Na6CaI8 (Fm-3m) by r2SCAN+rVV10 -> root-mean-square displacement of Na along one axis at 0 K 0.079 Å, root-mean-square displacement of Ca along one axis at 0 K 0.058 Å, root-mean-square displacement of I along one axis at 0 K 0.049 Å
manganese(II) tetrafluoroborate (Mn(BF₄)₂) (No. 62) by r2SCAN+U -> ΔH_f -3.07 eV/atom
Ag₂BeSiSe₄ (No. 82), Li-for-Be substitution by r2SCAN with HSE06 band edges -> transition level ε(0/-) measured from the VBM 0.19 eV, transition level ε(0/-) measured down from the CBM 2.25 eV
Ag2SbTeSe4 (C2/c) by r2SCAN meta-GGA -> worst-axis resistivity scaling figure of merit ρ_0 × λ 37.4 ×10⁻¹⁶ Ω m²